Ca6 Ga1 N5 (P6_3/mcm, #193), Ga on the N site, 6g (0.7, 0, 0.25), in the defect's most favourable growth limit by r²SCAN with HSE06 band edges (remark: further charges may be stable) => energy of defect formation with the Fermi level at the gap centre 0.83 eV